Q: What does r2SCAN+rVV10 give for triclinic MgB2O4 (magnesium metaborate) [P-1]?
A: The average volume per atom is 10 Å³/atom.

Q: What does PBEsol give for tetragonal K2HCl [P4/mmm]?
A: The average volume per atom is 27 Å³/atom.

Q: What does PET-OMat-S (machine-learned potential) give for trigonal HfSiC2 [P3m1] (+3% [1-100] uniaxial strain)?
A: The mean κ_lat (T = 300 K) is 23.34 W/m-K, the lattice thermal conductivity κ⊥ (normal to c) at 300 K is 27.52 W/m-K, the lattice thermal conductivity κL along c at 300 K is 14.98 W/m-K and the average lattice thermal conductivity of the isotopically pure crystal at 300 K is 23.71 W/m-K.

When MnCl2 (R-3m) is measured, the density is 2.98 g/cm³ (given as specific gravity) and the cohesive energy is 3.5 eV per atom (heats of formation).
Q: What does PBE give for monoclinic MnCl2 (manganese(II) chloride) [C2/m]?
A: The crystallographic density Dx is 3.06 g cm⁻³, the formation energy with respect to competing phases is 24 meV per atom and the cohesive energy is 3.34 eV/atom.

Task: estimate the r2SCAN result for rhombohedral Ti4MoC3N2 [R-3m].
Answer: total magnetic moment per atom 0.0 μ_B/atom

Q: What does PBEsol, with the gap widened to HSE06's give for hexagonal KNbTe2 [P6_3/mmc] (carriers: electrons)?
A: The optical dielectric constant ε∞ with the gap opened to match HSE06 is 11.4 and the static dielectric constant ε0 with a scissor correction to the HSE06 gap is 13.2.

Task: estimate the PBE, averaged at 300 K result for VFeP [F-43m].
Answer: average hole effective mass 1.09 mₑ

Q: What does r2SCAN give for cubic SrPdO3 [Pm-3m]?
A: The crystallographic density Dx is 6.43 g cm⁻³, the cohesive energy is 4.35 eV/atom and the density of states at the Fermi energy is 0.88 per eV per atom.

Task: estimate the r2SCAN result for monoclinic BiCuF6 [P2_1/c].
Answer: calculated smallest direct gap 0.93 eV

Task: estimate the r2SCAN result for tetragonal PaNiC2 [P4/nmm].
Answer: average volume per atom 12 Å³/atom

Q: What does PBEsol give for a (10-10) slab of NiAs-type chromium antimonide (7.0 Å slab)?
A: The total magnetic moment per atom is 1.5 μ_B/atom.

Task: estimate the r2SCAN result for hexagonal TaB3 [P-62m].
Answer: crystallographic density Dx 10.42 g cm⁻³, cohesive energy 6.83 eV/atom and density of states at the Fermi energy 0.316 per eV per atom

Q: What does r2SCAN+U give for tetragonal KCr2OF5 [P4/mmm]?
A: The average volume per atom is 13 Å³/atom.

Task: estimate the r2SCAN result for hexagonal Ac3IrPt2Sn3 [P-62m].
Answer: crystallographic density Dx 11.76 g cm⁻³, cohesive energy 5.34 eV/atom and density of states at the Fermi energy 0.321 per eV per atom

In the lab, BaFeF4 (Cmc21) shows a density of 4.74 g/cm³.
Q: What does r2SCAN+rVV10 give for orthorhombic BaFeF4 [Cmc2_1]?
A: The crystallographic density Dx is 5.04 g cm⁻³ and the cohesive energy is 5.10 eV/atom.

In experiments on HfB2 (P6/mmm), the Poisson's ratio is 0.12 (298 K) and the Debye temperature is 499 K (calorimetric, low-temperature heat capacity).
Task: estimate the PBEsol result for AlB2-type hafnium diboride [P6/mmm].
Answer: C33 470.9 GPa, C44 275.9 GPa, Poisson's ratio (Voigt–Reuss–Hill average) 0.138, longitudinal wave velocity of the polycrystalline aggregate 7.285 km/s, shear sound speed (polycrystalline) 4.720 km/s and Debye temperature derived from elastic moduli 722.0 K